- triclinic Bi3SbO7 (No. 2), electron carriers: r2SCAN + spin-orbit coupling Seebeck coefficient at 900 K and a carrier concentration of 1e+18 cm⁻³ -698 μV K⁻¹, Seebeck coefficient at 900 K and a carrier concentration of 1e+19 cm⁻³ -500 μV K⁻¹, Seebeck coefficient at 900 K and a carrier concentration of 1e+20 cm⁻³ -303 μV K⁻¹, Seebeck coefficient at 900 K and a carrier concentration of 1e+21 cm⁻³ -119 μV K⁻¹
- rhombohedral C8H10CuNS (No. 146): r2SCAN+rVV10 rigidity modulus 5.6 GPa, Young modulus 14.5 GPa, Poisson's ratio ν 0.30, ρ_calc 1.75 g/cm3, bulk modulus of elasticity 12.0 GPa, A^U 1.1
- tetragonal YMnRuGe2 (No. 119): r2SCAN μ_Y -0.10 μ_B, μ_Mn 3.26 μ_B, μ_Ru -0.07 μ_B, μ_Ge -0.06 μ_B
- fresnoite-type Ba2VSi2O8, neutral O-site vacancy, site 2a at 0 0 0.77, O-rich: r2SCAN+U change in total magnetic moment 2 μ_B
- Ti6AlGe (P-6m2): r2SCAN average volume per atom 16.2 Å^3/atom
- tetragonal MgHfZr2C (No. 123): r2SCAN D(E_F) with spin-orbit interaction 0.45 per eV per atom, cohesive energy E_c including the spin-orbit interaction 5.70 eV per atom
- orthorhombic CaSiN2, Ca-site vacancy, site 8c at 0.24 0.51 0.57, in the growth that favours it most: r2SCAN with HSE06 band edges formation energy at the VBM for charge state +2 3.18 eV, formation energy at the VBM for charge state -1 3.88 eV, formation energy at the VBM for charge state -2 4.71 eV
- tetragonal RbSrAs (No. 129): r2SCAN+rVV10 E_above_hull 26 meV atom⁻¹, cohesive energy per atom 2.92 eV per atom, ρ_calc 3.54 g/cm3
- Rb2AgBiF6 (P21/c): r2SCAN number of electrons in occupied 4p states per Rb atom 6.0, barycentre of the filled part of the Rb 4p band referenced to the valence band edge E_v -9.88 eV, number of electrons in occupied 4d states per Ag atom 9.9, barycentre of the filled part of the Ag 4d band referenced to the valence band edge E_v -1.18 eV, number of electrons in occupied 6s states per Bi atom 1.8, barycentre of the filled part of the Bi 6s band referenced to the valence band edge E_v -8.61 eV
- orthorhombic VMn2Si6 (No. 21): r2SCAN magnetization M 0.00 Bohr magnetons per atom
- tetragonal Cs2MgZnAs2 (No. 115): r2SCAN+rVV10 ρ_calc 4.87 g/cm3, E_hull (compound itself excluded from the hull) 9 meV atom⁻¹, cohesive energy per atom 2.57 eV per atom
- Ba2NF (Fd-3m): r2SCAN electron effective mass m* 0.62 m0